DFT results

With r²SCAN, we obtain for tetragonal AgCuVF6 (space group #102) (remark: another spin order may be lower) a total spin moment of 1.00 μB/formula unit.
With r²SCAN, we obtain for hexagonal RaSc(BO3)F2 (space group #190) a total spin moment of 0.00 μB/formula unit.
Calculations on tetragonal BaPb2F6 (space group #139) with HSE yield a total spin moment of 0.00 μB/formula unit.
Calculations on Zr2Ir (space group I4/mcm) with r²SCAN yield a total spin moment of 0.00 μB/formula unit.
Calculations on YbMn2Ge2 (space group I4/mmm) with SCAN+rVV10 (remark: not the ground state; 4f moments left out) yield a total spin moment of 7.67 μB/formula unit.
With r²SCAN, we obtain for VWNi2B2 (space group Cm) a total spin moment of 0.00 μB/formula unit.
Calculations on trigonal YCd2InS4 (space group #164) with HSE yield a total spin moment of 0.00 μB/formula unit.
Calculations on rhombohedral Si2TeSe (space group #166) with r²SCAN yield a total spin moment of 0.00 μB/formula unit.
With r2SCAN+U, we obtain for monoclinic Ca3PuTi4O12 (space group #6) a total spin moment of 4.0 μB/formula unit.
With GGA-PBE, we obtain for trigonal LiCoPdF6 (space group #163) a total spin moment of 2.00 μB/formula unit.
With r2SCAN+rVV10, we obtain for Ba3TiS5 (space group I4/mcm) a total spin moment of 0.00 μB/formula unit.
Calculations on Fe4CoIr7 (space group Cmmm) with GGA-PBEsol (remark: not the ground state) yield a total spin moment of 7.55 μB/formula unit.
With RPBE, we obtain for NiSO4 (space group Cmcm) (remark: in its own antiferromagnetic order) a total spin moment of 0.00 μB/formula unit.
Calculations on trigonal Hf4Zr4N (space group #156) with r²SCAN yield a total spin moment of 0.00 μB/formula unit.
Calculations on monoclinic K2LiBO3 (space group #12) with r²SCAN yield a total spin moment of 0.00 μB/formula unit.
Calculations on monoclinic BaSn2Cl6 (space group #12) with r2SCAN+rVV10 yield a total spin moment of 0.00 μB/formula unit.
Calculations on rhombohedral Co2CrGaO6 (space group #146) with PBEsol+SOC (remark: another spin order may be lower) yield a total spin moment of 3.00 μB/formula unit.
Calculations on monoclinic LiScMg2Cr4Si4 (space group #6) with r²SCAN yield a total spin moment of 14.97 μB/formula unit.
With r2SCAN+rVV10, we obtain for monoclinic InSb2Se3S3 (space group #10) a total spin moment of 0.00 μB/formula unit.
With r2SCAN+U, we obtain for tetragonal Ba3VO5 (space group #123) a total spin moment of 0.00 μB/formula unit.
Calculations on tetragonal Cs2RbMn2Br7 (space group #139) with r2SCAN+U+rVV10 yield a total spin moment of 0.00 μB/formula unit.
Calculations on monoclinic LuBiWO6 (space group #12) with HSE yield a total spin moment of 0.00 μB/formula unit.
Calculations on rutile molybdenum dioxide with LAK yield a total spin moment of 2.00 μB/formula unit.
Calculations on wolframite-type MnMoO4 (space group P2/c) with revPBE+D3 (remark: D3 may have made this false; in its own antiferromagnetic order) yield a total spin moment of 0.00 μB/formula unit.
With GGA-PBEsol, we obtain for monoclinic Cd2MnZnTe4 (space group #8) (remark: another spin order may be lower) a total spin moment of 5.00 μB/formula unit.
With r2SCAN+rVV10, we obtain for monoclinic arsenic trioxide (space group #4) a total spin moment of 0.00 μB/formula unit.
Calculations on tetragonal Rb2MnH4 (space group #139) with GGA-PBEsol (remark: not the ground state) yield a total spin moment of 4.25 μB/formula unit.
With r²SCAN, we obtain for monoclinic hafnium pyrophosphate (space group #14) a total spin moment of 0.00 μB/formula unit.
With GGA-PBE, we obtain for Pb2TiMnO6 (space group P4/mmm) (remark: another spin order may be lower) a total spin moment of 3.00 μB/formula unit.
Calculations on tetragonal AgSeF5 (space group #75) with rev-vdW-DF2 yield a total spin moment of 0.00 μB/formula unit.
Calculations on rhombohedral Li4MoPdSi2 (space group #160) with r²SCAN yield a total spin moment of 0.00 μB/formula unit.
With r²SCAN, we obtain for rhombohedral Sr3Nb2As4 (space group #166) a total spin moment of 0.00 μB/formula unit.